Crystal & Symmetry & Method & Unit cell volume (6 atoms) [Å³] \\
\hline
I1 Sb1 Zn1 & P2$_{1}$/m & MACE-MPA-0+D3(BJ) (machine-learned potential) & 197.6 \\